First-principles data

According to DFT-HSE06, O on Se's site next to O on Se's site in 2H-WSe2 (space group P63/mmc) (remark: shallow levels aren't counted) has an only stable charge of 0 e.